Formula  Symmetry  Functional  Calculated band gap with spin-orbit coupling [eV]
Ni3Ir  C2/m  DFT-r2SCAN  0.00